Simulation summary

| compound | space group | method | remark | result |
|---|---|---|---|---|
| MoNi6Ga | P4/mmm | r2SCAN meta-GGA | - | unscreened free-carrier plasma energy ħω_p 2.78 eV; minimum unscreened plasma energy over polarizations 2.35 eV; first (lowest) plasmon energy 15.19 eV; quasi-static Q_LSPR (−ε1/ε2) at 633 nm 0.26; opaque-surface solar absorptance α_sol 33 %; daylight transmission at 10 nm thickness 13 % |
| monoclinic CoGeAsO₆ | C2/c | r2SCAN+U | - | average Bader charge of Co 1.83 e; average Bader charge of Ge 2.56 e; average Bader charge of As 2.89 e; average Bader charge of O -1.21 e |
| cubic Nb₃Cu₂N | P4₁32 | r2SCAN meta-GGA | - | C11 336 GPa; C12 155 GPa; C44 115 GPa |
| monoclinic TaVCo₂ | P2₁/m | DFT (PBEsol) | - | DOS near EF (about ±0.2 eV) 0.735 states/eV per atom |
| amorphous 59SnO₂-21MgO-20SiO₂ (mol%) | - | r2SCAN+rVV10 | a learned potential made the glass; this method failed its lab check; its conductivities tend to be low | thermal conductivity (Allen-Feldman, 300 K) 0.768 W/m·K; heat diffusivity at 300 K 0.323 mm²/s |
| triclinic CaICl₂ | P-1 | r2SCAN+rVV10 | - | convex hull distance ΔE_hull 85 meV per atom; cohesive energy (E_coh) 3.59 eV/atom; crystallographic density Dx 2.88 g/cm3; SOC-corrected formation energy -2.021 eV/atom |
| tetragonal LaMnFeSi₂ | I-4m2 | r2SCAN meta-GGA | - | mean Bader basin volume V_Bader of La 20.7 Å^3; mean Bader basin volume V_Bader of Mn 13.5 Å^3; mean Bader basin volume V_Bader of Fe 14.4 Å^3; mean Bader basin volume V_Bader of Si 19.9 Å^3 |
| tetragonal LaRh₂Ge₂ | P4/nmm | r2SCAN meta-GGA | - | NN Rh–Ge separation 2.48 Å; NN La–Ge separation 3.26 Å |